According to Boltzmann equation in PET-OMAD, on a structure that the potential relaxed and DFT didn't, monoclinic Tl2SiTe4 [No. 14] (temperature: 300) has an average phonon broadening relative to mode frequency at room temperature from the BTE with a machine-learning force field of 8.26 %.
According to Boltzmann equation in PET-MAD, on a structure that the potential relaxed and DFT didn't, tetragonal TiGeO4 [No. 82] (temperature: 300) has an average phonon broadening relative to mode frequency at room temperature from the BTE with a machine-learning force field of 11.49 %.